First-principles data

At the r2SCAN+rVV10 level, C3H2O4 (space group P41212) shows a conduction-band effective mass of 13.00 m_0.
At the AM05 level, MgBa5Te5S (space group Cm) shows a conduction-band effective mass of 0.29 m_0.
At the r²SCAN level, CsBaRhH6 (cesium barium rhodium hydride) (space group F-43m) shows a conduction-band effective mass of 1.10 m_0.
At the mBEEF level, ordered Mg0.4Zn0.6S0.8Te0.2 (space group R3m) shows a conduction-band effective mass of 0.23 m_0.
According to DFT-LDA, K2TeBr4 (space group I4/mmm) has a conduction-band effective mass of 0.46 m_0.
At the r2SCAN+rVV10 level, Tl6PbCl8 (thallium lead chloride) (space group R-3) shows a conduction-band effective mass of 1.20 m_0.
According to GGA-PBEsol, TiHf2SiO8 (space group Cmm2) (-3% biaxial (001) strain at constant perpendicular cell length) (remark: doubtful) has a conduction-band effective mass of 1.50 m_0.
At the r2SCAN+rVV10 level, Cs2MnPo2 (space group Ibam) shows a conduction-band effective mass of 0.29 m_0.
According to r²SCAN, YLuAl2O6 (yttrium lutetium aluminum oxide) (space group R-3) has a conduction-band effective mass of 0.46 m_0.
At the r²SCAN level, YSbO4 (space group P-1) shows a conduction-band effective mass of 0.56 m_0.
At the rVV10 level, TlCaSeBr (space group R3m) shows a conduction-band effective mass of 1.19 m_0.
At the r2SCAN+rVV10 level, CH5PO3N2 (space group P-1) shows a conduction-band effective mass of 2.50 m_0.
According to LDA+U, LuHBr2 (space group P63/mmc) (remark: doubtful) has a conduction-band effective mass of 0.68 m_0.
According to r²SCAN, Na2CeCdO4 (sodium cerium cadmium oxide) (space group P2/m) has a conduction-band effective mass of 26.00 m_0.
According to HSE06+D3, GeH3Cl (space group Cmc21) (4 GPa) has a conduction-band effective mass of 0.48 m_0.
At the r2SCAN+U level, MnZn2SbO6 (space group P21/m) shows a conduction-band effective mass of 1.90 m_0.
According to r2SCAN+rVV10, PdTl2I2Cl4 (space group C2/m) has a conduction-band effective mass of 0.19 m_0.
According to r2SCAN+rVV10, ordered FrBr0.25Cl0.75 (space group Cmmm) has a conduction-band effective mass of 0.36 m_0.
According to r²SCAN, intermetallic RbBaBi (space group P4/nmm) has a conduction-band effective mass of 0.24 m_0.
At the r2SCAN+rVV10 level, FrCuCl2 (francium copper chloride) (space group Cmcm) shows a conduction-band effective mass of 0.32 m_0.
At the r2SCAN+rVV10 level, Rb2CeYS4 (rubidium cerium yttrium sulfide) (space group P2/m) shows a conduction-band effective mass of 0.77 m_0.
At the r²SCAN level, KNb3O12Se2 (space group Pbcm) shows a conduction-band effective mass of 1.40 m_0.
At the r²SCAN level, Ag2ScF5 (silver scandium fluoride) (space group Pnma) shows a conduction-band effective mass of 0.54 m_0.
At the r2SCAN+U level, Zn2VO(PO4)2 (space group I4cm) shows a conduction-band effective mass of 18.00 m_0.
According to HSE, cubic CaSiO3 perovskite (uniaxially strained by -4.5% along [001]) has a conduction-band effective mass of 0.39 m_0.
At the r2SCAN+rVV10 level, C11H9N3 (space group P-1) shows a conduction-band effective mass of 7.10 m_0.
According to WC, δ-VPO5 (+2% strain along the [001] axis, no transverse cell relaxation) has a conduction-band effective mass of 2.61 m_0.
At the r2SCAN+rVV10 level, ordered Ba0.25Sr0.75Cl2 (space group I4/mmm) shows a conduction-band effective mass of 0.73 m_0.
According to r²SCAN, MgTaF6 (magnesium tantalum fluoride) (space group C2/m) has a conduction-band effective mass of 18.00 m_0.
According to r²SCAN, NaSr2AcO4 (sodium strontium actinium oxide) (space group P2/m) has a conduction-band effective mass of 0.62 m_0.
At the r²SCAN level, Cr2S3 (chromium sulfide) (space group R-3c) shows a conduction-band effective mass of 1.80 m_0.
At the r2SCAN+rVV10 level, NaYBr4 (sodium yttrium bromide) (space group P2/m) shows a conduction-band effective mass of 1.20 m_0.